Simulation summary

We ran r2SCAN+SOC on SnCu8Ge (space group P422) and found that its unit-cell volume is 140.5 Å³, its number of formula units Z is 1 and its volume per atom is 14.05 Å³.

When Mg2CaAs2 (space group P-3m1) is calculated with WC, the cell volume V (5 atoms) is 116.1 Å³.

When CdSb2O6 (space group P321) is calculated with r2SCAN, the unit cell volume (Z = 3) is 335.3 Å³.

When Gd2EuCaO5 (space group Cmcm) is calculated with PBE, the cell volume V is 550.1 Å³, the number of atoms in the cell is 36 and the volume per atom is 15.28 Å³.

We ran PBE+D3(BJ) on BiSbSe3 (space group Cm) and found that its volume of the unit cell (Z = 4) is 534.0 Å³ and its volume per atom is 26.70 Å³.

When Heusler SnPd2Sc (space group Fm-3m) is calculated with r2SCAN, the conventional cell volume is 280.0 Å³, the number of atoms in the cell is 16 and the volume per atom is 17.50 Å³.

When bcc W is calculated with revPBE, the cell volume is 32.52 Å³ and the number of atoms in the cell is 2.

We ran r2SCAN+U on CrIn2NaF6 (space group Fm-3m) and found that its cell volume is 595.2 Å³ and its number of atoms in the cell is 40.

When M'-TaLuO4 is calculated with r2SCANh, the cell volume V is 142.1 Å³, the number of formula units Z is 2 and the volume per atom is 11.84 Å³.

We ran mBEEF on AuNaTe (space group F-43m) and found that its conventional cell volume (12 atoms) is 287.8 Å³ and its volume per atom is 23.98 Å³.

We ran PBEsol+U on AgGdMg2 (space group I4/mmm) and found that its unit-cell volume is 171.1 Å³ and its number of formula units Z is 2.

When La3TlC (space group Pm-3m) is calculated with r2SCAN, the volume of the conventional unit cell is 144.2 Å³, the number of formula units Z is 1 and the volume per atom is 28.84 Å³.

We ran r2SCAN+rVV10 on NbTa3Ag4O12 (space group Im-3m) and found that its unit-cell volume (40 atoms) is 492.6 Å³.

When CdNbPd2 (space group P4/mmm) is calculated with r2SCAN+rVV10, the cell volume (4 atoms) is 65.10 Å³.

When FeSeF7 (space group R-3m) is calculated with r2SCAN+U+rVV10, the cell volume V (hexagonal axes) is 999.0 Å³ and the number of atoms in the cell is 54.

When AlNiCu (space group P3m1) is calculated with PBEsol, the unit cell volume is 73.54 Å³ and the number of formula units Z is 2.